trigonal Ge1 O6 Se1 Sr1 [P312], on the lattice of SrGeTeO6 / DFT-r2SCAN / ⟨dNN⟩ 1.932 Å / average Se-site bond length (6 nearest neighbors) 1.838 Å
C40 vanadium digermanide / DFT-r2SCAN / saturation magnetisation μ_0M_s 0.11 T / degree of spin polarisation at the Fermi energy 34 %
hexagonal Mg3 Sr1 Zn2 [P6/mmm] / DFT-r2SCAN / plasma energy ħω_p 4.49 eV / RMS Fermi velocity 6.26 ×10⁵ m/s / figure of merit ρ0λ 16.6 ×10⁻¹⁶ Ω m² / min. plasma freq. 4.13 eV / maximum plasma frequency 5.14 eV / ρ0λ along the best axis 12.7 ×10⁻¹⁶ Ω m²
cubic Mg1 Se4 Zn3 [P-43m], electrons as charge carriers / HSE06 + SOC / Seebeck coefficient S at T = 300 K and doping concentration 1e+18 cm⁻³ -255 uV/K / Seebeck coefficient S at T = 300 K and doping concentration 1e+19 cm⁻³ -94 uV/K / Seebeck coefficient S at T = 300 K and doping concentration 1e+20 cm⁻³ -24 uV/K
monoclinic Mg21 N30 Ta10 [Cm] / DFT-PBEsol / cell volume per atom 10.4 Å3/atom
AlLiF6 [Fm-3m] / DFT-r2SCAN / ρ 2.407 g/cm^3 / ⟨dNN⟩ 1.798 Å / lattice parameter a 7.418 Å / average Li-site bond length (6 nearest neighbors) 1.929 Å
monoclinic Au2 P2 Se6 Tl2 (100) surface [C2/m], top layer Tl, then Se and 2 Se, from the bulk band edges / r²SCAN+rVV10 / surface electron affinity 3.82 eV
monoclinic Co1 Na1 Ni1 O4 [P2/m], no spin / r²SCAN+U+rVV10 / heat of formation -1.21 eV per atom
C26H10N4S4 [P-1] / r²SCAN+rVV10 / energy separation between the two highest valence bands 0.29 eV
cubic Pb1 Sn3 Te4 [Pm-3m] / r²SCAN+rVV10 / cell volume per atom 32.4 Å3/atom
Ir2Zn5 [C2/c] / DFT-r2SCAN / reflectance at 450 nm 48 % / reflectance at 550 nm 54 % / reflectance at 633 nm 55 % / reflectance at 650 nm 55 %
KAgIBr6 [P1] / DFT-HSE06 / largest unsigned sphere-projected magnetic moment among silver sites 0.25 μ_B / largest unsigned sphere-projected magnetic moment among bromine sites 0.15 μ_B
monoclinic Ag2 F8 Mg1 [P2_1/c] / DFT-r2SCAN / heat of formation -1.89 eV per atom
orthorhombic Cu1 La5 O7 S5 Ti2 (001) surface [Pnma], top layer S, then a half-occupied layer of La, LaS and O, from the bulk band edges / DFT-r2SCAN / surface electron affinity 3.41 eV
tetragonal Fe1 Mn1 O2 [I-42d] / r²SCAN+U / theoretical energy gap 0.16 eV
cubic Cs2 F6 Na1 Pu1 [Fm-3m] / r²SCAN+U / spin splitting between the valence band edges 4.32 eV / opposite-spin conduction band edge above the CBM 0.98 eV